Simulation summary

With hybrid DFT (HSE06), we obtain for MgZn2O3 (space group Cmc2_1, no. 36) a conventional cell volume of 285.4 Å³ and a number of atoms in the cell of 24.

Calculations on BaMg2AsBi (space group Cm, no. 8) with PET-OMat-S (machine-learned potential) yield a unit cell volume (10 atoms) of 312.7 Å³.

With hybrid DFT (HSE06), we obtain for AgMg2InO4 (space group I-42m, no. 121) a volume of the conventional unit cell (Z = 2) of 221.8 Å³.

Calculations on Mg6Pd2Zn (space group P-3m1) with PET-OMAD-S (machine-learned potential) yield a cell volume V of 157.8 Å³, a number of formula units Z of 1 and a volume per atom of 17.53 Å³.

With r2SCAN+U, we obtain for FeZrF6 (space group P-1) a unit cell volume of 124.1 Å³ and a number of atoms in the cell of 8.

Calculations on In3ThCl7 (space group Cm) with r2SCAN+rVV10 yield a unit cell volume of 684.9 Å³ and a number of atoms in the cell of 22.

Calculations on Ba2Sb (space group Cmcm, no. 63) with r2SCAN+rVV10 yield a unit cell volume (Z = 4) of 535.3 Å³.

With DFT (r2SCAN), we obtain for tetragonal BaCoS2 (space group P4/nmm, no. 129) a unit cell volume of 179.9 Å³ and a number of formula units Z of 2.

With DFT (r2SCAN), we obtain for Ti4Ga3 (space group P6/mmm, no. 191) a cell volume V of 108.9 Å³, a number of atoms in the cell of 7 and a volume per atom of 15.56 Å³.

With DFT (PBEsol), we obtain for Ti6Ru2CoNiCu2 (space group I4mm) a cell volume (Z = 2) of 328.2 Å³ and a volume per atom of 13.67 Å³.

Calculations on Zn3CuO4 (space group P-43m, no. 215) with DFT (PBEsol) yield a conventional cell volume of 93.87 Å³, a number of atoms in the cell of 8 and a volume per atom of 11.73 Å³.

Calculations on SiAsCl (space group Pnnm) with r2SCAN+D4 yield a cell volume V of 292.6 Å³, a number of formula units Z of 4 and a volume per atom of 24.38 Å³.

Calculations on Ba2Be3B2O8 (space group R32, no. 155) with DFT (r2SCAN) yield a conventional cell volume (hexagonal axes, Z = 3) of 482.4 Å³.

Calculations on ScGaAl3N5 (space group Imm2, no. 44) with DFT (r2SCAN) yield a cell volume V of 227.2 Å³, a number of formula units Z of 2 and a volume per atom of 11.36 Å³.

Calculations on B5PAs4 (space group R3m) with r2SCAN-L yield a unit cell volume (hexagonal axes, Z = 3) of 400.7 Å³.

With DFT (PBE), we obtain for gamma′-Fe4C (space group Pm-3m) a cell volume V of 54.05 Å³ and a number of formula units Z of 1.

Calculations on GaAsO3 (space group R3m, no. 160) with DFT (r2SCAN) yield a unit cell volume (hexagonal axes) of 186.8 Å³ and a number of atoms in the cell of 15.

With r2SCAN+D3(BJ), we obtain for C10H6N2O4 (space group P-1, no. 2) a conventional cell volume of 437.8 Å³ and a number of atoms in the cell of 44.

With DFT (r2SCAN), we obtain for ScGaO (space group Pc, no. 7) a conventional cell volume of 1014 Å³ and a number of atoms in the cell of 72.

Calculations on Ag4C2SO5 (space group Pm, no. 6) with HSEsol yield a volume of the conventional unit cell of 169.6 Å³ and a number of formula units Z of 1.

Calculations on alpha-tungsten carbide with DFT (PBE) yield a cell volume of 20.99 Å³, a number of formula units Z of 1 and a volume per atom of 10.49 Å³.

Calculations on Hf3MnPt12 (space group P4/mmm, no. 123) with DFT (r2SCAN) yield a unit-cell volume of 253.1 Å³ and a number of atoms in the cell of 16.

With GFN1-xTB (tight binding), we obtain for CoNi5Si6 (space group Pmm2, no. 25) (remark: doubtful: it relaxed to a cell whose proportions differ from the given one's by over 8%) a unit cell volume (Z = 1) of 155.4 Å³.

Calculations on gallium(III) oxide (space group C2/m, no. 12) with DFT (r2SCAN) yield a cell volume (30 atoms) of 333.9 Å³ and a volume per atom of 11.13 Å³.